[HSE12] Ta2MnRu (Fm-3m): lowest optical phonon at the zone centre (negative if imaginary) = 140.2 cm⁻¹
[PBEsol] WMoTaC3 (P-6): lowest optical phonon at the zone centre (negative if imaginary) = 159.5 cm⁻¹
[PET-MAD-S 1.6 (machine-learned potential)] PdInSn (Cmmm): lowest optical phonon at the zone centre (negative if imaginary) = 52.20 cm⁻¹
[LDA] zinc blende MgSe, -1.5% (001) biaxial strain: lowest optical phonon at the zone centre (negative if imaginary) = 280.5 cm⁻¹, mean electronic relative permittivity = 4.767, long-wavelength refractive index (mean over directions) = 2.183, birefringence (extraordinary less ordinary index) = 0.005; vs observed: unstrained MgSe (phase not stated): refractive index = 2.44 (at 589 nm); unstrained MgSe (rock-salt, Fm-3m): electronic permittivity = 5.95
[LDA] MgTiRhGa (F-43m): lowest optical phonon at the zone centre (negative if imaginary) = 174.9 cm⁻¹, mean electronic relative permittivity = 23.22, long-wavelength refractive index (mean over directions) = 4.819, birefringence (extraordinary less ordinary index) = 0.000
[HSE06] ScGaO3 (R-3c): lowest optical phonon at the zone centre (negative if imaginary) = -247.7 cm⁻¹
[r2SCAN+D3(BJ)] GaCl2I (C2/m), 3 GPa: lowest optical phonon at the zone centre (negative if imaginary) = 30.30 cm⁻¹
[PET-OMat-S (machine-learned potential)] Cs2Al2As2S (C2/m), at 8 GPa: lowest optical phonon at the zone centre (negative if imaginary) = 62.15 cm⁻¹
[r2SCAN] Cd2SnSe2S2 (Fmm2): lowest optical phonon at the zone centre (negative if imaginary) = 54.24 cm⁻¹, mean electronic relative permittivity = 5.750, long-wavelength refractive index (mean over directions) = 2.398
[r2SCAN] CuBS2 (I-42d), -0.5% uniaxial strain along [110]: lowest optical phonon at the zone centre (negative if imaginary) = 104.2 cm⁻¹, mean electronic relative permittivity = 7.796, long-wavelength refractive index (mean over directions) = 2.792
[PBEsol] InAlGe2 (P4/mmm): lowest optical phonon at the zone centre (negative if imaginary) = 56.75 cm⁻¹
[PBEsol] MoW6Al (R-3m): lowest optical phonon at the zone centre (negative if imaginary) = 109.2 cm⁻¹
[PBEsol] Ga3Al2N2As3 (I-4m2): lowest optical phonon at the zone centre (negative if imaginary) = 57.64 cm⁻¹
[r2SCAN+D3(BJ)] 3R-WS2 (R3m), -2.4% uniaxial strain along [1-100]: lowest optical phonon at the zone centre (negative if imaginary) = 300.3 cm⁻¹
[GFN1-xTB (tight binding)] SnPb3Se3Te (R3m): lowest optical phonon at the zone centre (negative if imaginary) = 39.21 cm⁻¹
[PET-MAD-S 1.6 (machine-learned potential)] Pb4P2IBr (P2/m): lowest optical phonon at the zone centre (negative if imaginary) = 28.91 cm⁻¹